Calculated properties

| Compound | Symmetry | Theory | Result | measured |
|---|---|---|---|---|
| TlClO₃ | R3m | r2SCAN meta-GGA | phonon contribution to the entropy (T = 50 K) 37.0 J/(mol K); phonon contribution to the entropy (T = 100 K) 77.0 J/(mol K); phonon contribution to the entropy (T = 200 K) 128.0 J/(mol K); phonon contribution to the entropy (T = 298 K) 163.0 J/(mol K); phonon contribution to the entropy (T = 600 K) 236.5 J/(mol K); phonon contribution to the entropy (T = 1000 K) 296.0 J/(mol K) | TlClO3 (phase not stated): standard entropy 169 J/(mol K) (298 K) |
| Bi₄Ti₃O₁₂ | Pc | r2SCAN meta-GGA | phonon contribution to the entropy (T = 50 K) 51 J/(mol K); phonon contribution to the entropy (T = 100 K) 139 J/(mol K); phonon contribution to the entropy (T = 200 K) 306 J/(mol K); phonon contribution to the entropy (T = 298 K) 445 J/(mol K); phonon contribution to the entropy (T = 600 K) 737 J/(mol K); phonon contribution to the entropy (T = 1000 K) 971 J/(mol K) | - |
| AgScSe2 | P-3m1 | r2SCAN meta-GGA | phonon contribution to the entropy (T = 50 K) 27.2 J/(mol K); phonon contribution to the entropy (T = 100 K) 67.6 J/(mol K); phonon contribution to the entropy (T = 200 K) 125.6 J/(mol K); phonon contribution to the entropy (T = 298 K) 163.2 J/(mol K); phonon contribution to the entropy (T = 600 K) 231.6 J/(mol K); phonon contribution to the entropy (T = 1000 K) 282.0 J/(mol K) | - |
| Sc₃SnS₆ | R3̄ | r2SCAN meta-GGA | phonon contribution to the entropy (T = 50 K) 21 J/(mol K); phonon contribution to the entropy (T = 100 K) 80 J/(mol K); phonon contribution to the entropy (T = 200 K) 197 J/(mol K); phonon contribution to the entropy (T = 298 K) 283 J/(mol K); phonon contribution to the entropy (T = 600 K) 449 J/(mol K); phonon contribution to the entropy (T = 1000 K) 574 J/(mol K) | - |
| Sr₂Pd₃P₃ | Immm | r2SCAN meta-GGA | E above hull 0.0 meV/atom; cohesive energy per atom 4.26 eV atom⁻¹; density of states at the Fermi level 0.26 per eV per atom; γ_band 4.88 mJ/(mol K²); D_calc 6.37 g/cm3 | - |
| CaPd₄Ge₂ | P4₂/mnm | r2SCAN meta-GGA | E above hull 8 meV/atom; cohesive energy per atom 4.43 eV atom⁻¹; density of states at the Fermi level 0.53 per eV per atom; γ_band 8.75 mJ/(mol K²); D_calc 8.44 g/cm3 | - |
| Y₄Co | Fdd2 | r2SCAN+DMFT at 600 K with a fixed double counting | proportion of states on the magnetic ions at the poorer edge of the DMFT band gap, defined as 0 if the gap is absent or set by a broad band 0.00 %; electronic heat capacity coefficient by DMFT 15.75 mJ/(mol K²) | - |
| LiRhCo₂C | P4/mmm | PBEsol+DMFT | linear specific heat coefficient γ 57.05 mJ/(mol K²) | - |
| VCo7 | P-6m2 | PBEsol+DMFT | linear specific heat coefficient γ 59.912 mJ/(mol K²) | - |
| Cr₂Te₂BrCl | Pmm2 | r2SCAN+rVV10 | E above hull 36 meV/atom; cohesive energy per atom 3.36 eV atom⁻¹; density of states at the Fermi level 0.19 per eV per atom; γ_band 2.70 mJ/(mol K²); D_calc 5.16 g/cm3; formation energy E_f calculated with spin–orbit coupling (SOC) -0.810 eV atom⁻¹ | - |
| LaCo₂Ga₉ | P6/mmm | r2SCAN meta-GGA | E above hull 41 meV/atom; cohesive energy per atom 3.56 eV atom⁻¹; density of states at the Fermi level 0.29 per eV per atom; γ_band 8.3 mJ/(mol K²); D_calc 7.26 g/cm3 | - |
| LaMgNiN₂ | P4/nmm | PET-OMat, harmonic, on a structure that the potential relaxed and DFT didn't | ω_upper/ω_lower of the lowest phonon gap (MLIP, 1 if none) 1.02; zero-point energy from a machine-learned potential 54.3 meV/atom; MLIP vibrational entropy S_vib at 298 K 130.5 J/(mol K) | - |
| LaPd₄CuSb₂ | R3̄m | r2SCAN meta-GGA | E above hull 100 meV/atom; cohesive energy per atom 4.27 eV atom⁻¹; density of states at the Fermi level 0.48 per eV per atom; γ_band 8.96 mJ/(mol K²); D_calc 9.41 g/cm3; formation energy E_f calculated with spin–orbit coupling (SOC) -0.600 eV atom⁻¹ | - |
| Sr3Pt3Ga8 | Immm | r2SCAN meta-GGA | E above hull 97 meV/atom; cohesive energy per atom 3.91 eV atom⁻¹; density of states at the Fermi level 0.23 per eV per atom; γ_band 7.6 mJ/(mol K²); D_calc 8.16 g/cm3; formation energy E_f calculated with spin–orbit coupling (SOC) -0.670 eV atom⁻¹ | - |
| TiV₂N | P4/nmm | PBEsol+DMFT | linear specific heat coefficient γ 8.804 mJ/(mol K²) | - |
| Y₅Sc₄Ir₄ | I4/m | r2SCAN meta-GGA | E above hull 70 meV/atom; cohesive energy per atom 5.73 eV atom⁻¹; density of states at the Fermi level 1.07 per eV per atom; γ_band 32.6 mJ/(mol K²); D_calc 7.84 g/cm3; formation energy E_f calculated with spin–orbit coupling (SOC) -0.708 eV atom⁻¹ | - |